DFT results

* cubic RhCoTa$_{4}$ (space group No. 216): DFT-PBEsol (remark: not the ground state; doubtful) density of states N(E) averaged over approximately E$_{F}$ ± 0.2 eV 0.607 states/eV per atom, Hill-averaged shear modulus G$_{H}$ 72.93 GPa, isotropic Young's modulus in the Voigt–Reuss–Hill (VRH) scheme 193.3 GPa, elastic tensor component C$_{11}$ 243.5 GPa, elastic tensor component C$_{12}$ 155.1 GPa, elastic tensor component C$_{44}$ 102.0 GPa
* monoclinic Ba$_{6}$O$_{5}$F (space group No. 12), (010) slab, 17.4 Å thick film: DFT-HSE06 density of states N(E) averaged over approximately E$_{F}$ ± 0.2 eV 0.253 states/eV per atom
* tetragonal Hf$_{5}$C$_{4}$N (space group No. 87), (001) slab, 9.2 Å thick film: r2SCAN+SOC density of states N(E) averaged over approximately E$_{F}$ ± 0.2 eV 0.140 states/eV per atom
* tetragonal Ni$_{2}$PtSi$_{2}$ (space group No. 127): HSEsol+SOC density of states N(E) averaged over approximately E$_{F}$ ± 0.2 eV 0.098 states/eV per atom
* Ce2AuP2O (space group C2/m), (110) surface, 3.9 Å film: DFT-PBEsol density of states N(E) averaged over approximately E$_{F}$ ± 0.2 eV 2.769 states/eV per atom, spin polarization near E$_{F}$ 88.70 %, largest single-site spin moment (m$_{max}$) 0.518 μ_B
* cubic Cd$_{3}$V (space group No. 221), uniaxial ε_[110] = -1.5%, ε$_{⊥}$ = 0: DFT-PBEsol (remark: not the ground state; doubtful: the cells may be in different spin or electronic states, so their differences needn't come from the stated change) density of states N(E) averaged over approximately E$_{F}$ ± 0.2 eV 0.661 states/eV per atom, average v$_{F}$ 2.960 10⁵ m/s, largest single-site spin moment (m$_{max}$) 0.000 μ_B, E$_{strained}$ − E$_{unstrained}$ -10.67 meV per atom, uniaxial stress (tension positive) -0.055 GPa
* CrB-type tungsten monoboride, uniaxial strain ∥ [010]: +1.2%: DFT-HSE06 density of states N(E) averaged over approximately E$_{F}$ ± 0.2 eV 0.332 states/eV per atom, average v$_{F}$ 7.677 10⁵ m/s, E$_{strained}$ − E$_{unstrained}$ 1.702 meV per atom, uniaxial stress (tension positive) 4.302 GPa
* 2H-gold: DFT (LDA) density of states N(E) averaged over approximately E$_{F}$ ± 0.2 eV 0.304 states/eV per atom, average v$_{F}$ 12.82 10⁵ m/s
* CaFeNiSi2 (space group I-4m2), (100) surface, 11.6 Å film: DFT-HSE06 density of states N(E) averaged over approximately E$_{F}$ ± 0.2 eV 0.307 states/eV per atom, spin polarization near E$_{F}$ 46.49 %, largest single-site spin moment (m$_{max}$) 2.828 μ_B
* trigonal Ti$_{3}$Se$_{2}$Te$_{4}$ (space group No. 164), constrained to the Zr$_{3}$Se$_{2}$Te$_{4}$ lattice: HSEsol+SOC density of states N(E) averaged over approximately E$_{F}$ ± 0.2 eV 0.327 states/eV per atom
* NbV2Au3 (space group P4/mmm), on the lattice of NbV2Rh3: OFR2 density of states N(E) averaged over approximately E$_{F}$ ± 0.2 eV 0.887 states/eV per atom
* trigonal Cu$_{2}$Pd (space group No. 164): DFT-PBEsol density of states N(E) averaged over approximately E$_{F}$ ± 0.2 eV 0.408 states/eV per atom, average v$_{F}$ 7.242 10⁵ m/s
* orthorhombic NiCr$_{2}$B$_{2}$ (space group No. 71): DFT-PBEsol density of states N(E) averaged over approximately E$_{F}$ ± 0.2 eV 0.568 states/eV per atom, Hill-averaged shear modulus G$_{H}$ 187.6 GPa, isotropic Young's modulus in the Voigt–Reuss–Hill (VRH) scheme 467.2 GPa, Voigt-Reuss-Hill Poisson ratio ν$_{VRH}$ 0.245, longitudinal sound velocity v$_{l}$ (polycrystalline) 8.836 km s⁻¹, aggregate shear-wave velocity V$_{S}$ 5.135 km s⁻¹
* Rh2Cu3 (space group R-3m), +1.5% biaxial strain in the (0001) plane: SG4 density of states N(E) averaged over approximately E$_{F}$ ± 0.2 eV 0.890 states/eV per atom, E$_{strained}$ − E$_{unstrained}$ 6.857 meV per atom, average in-plane stress (tensile positive) 5.722 GPa
* 1T-niobium(IV) telluride (space group No. 164), uniaxial strain ∥ [11$\bar{2}$0]: +2.25%: DFT (LDA) density of states N(E) averaged over approximately E$_{F}$ ± 0.2 eV 0.698 states/eV per atom, average v$_{F}$ 4.152 10⁵ m/s
* trigonal Pb$_{2}$AuNi (space group No. 164), biaxial ε$_{∥}$ = -2.4%, (10$\bar{1}$0) plane: DFT-PBEsol density of states N(E) averaged over approximately E$_{F}$ ± 0.2 eV 0.533 states/eV per atom, average v$_{F}$ 7.212 10⁵ m/s, average in-plane stress (tensile positive) -3.002 GPa